DFT results

DFT-r2SCAN predicts that MoPd6In [P4/mmm] has a maximum spin moment within an atomic sphere of 0.96 μB.
r²SCAN+U predicts that MoCa2Na3O6 [C2/m] has a maximum spin moment within an atomic sphere of 0.53 μB.
r²SCAN+U gives SrGaWO5 [C2/c] a maximum spin moment within an atomic sphere of 0.46 μB and an altermagnetic stabilisation energy, min E_other − min EAM of -20 meV per magnetic atom.
r²SCAN+U predicts that Pu2MgCuO8 [Cmmm] has a maximum spin moment within an atomic sphere of 1.95 μB.
DFT-r2SCAN gives RhNa2TeO6 [R3] a maximum spin moment within an atomic sphere of 0.50 μB.
r²SCAN+rVV10 predicts that ScCe2K3Se6 [C2/m] has a maximum spin moment within an atomic sphere of 1.01 μB.
DFT-r2SCAN predicts that IrFeZr4 [I422] has a maximum spin moment within an atomic sphere of 1.68 μB.
DFT-r2SCAN predicts that Zn2ZrY3 [P4/mmm] has a maximum spin moment within an atomic sphere of 0.75 μB.
r²SCAN+U predicts that WMgLa2O6 [P-1] has a maximum spin moment within an atomic sphere of 0.89 μB.
r²SCAN+U+rVV10 gives CrN4H12ICl2 [C2/m] a maximum spin moment within an atomic sphere of 2.54 μB.
r²SCAN+U predicts that MnK3O3 [P21/c] has a maximum spin moment within an atomic sphere of 3.11 μB and an altermagnetic stabilisation energy, min E_other − min EAM of -24 meV per magnetic atom.
DFT-r2SCAN gives Ga2RhSc8 [C2/m] a maximum spin moment within an atomic sphere of 0.44 μB.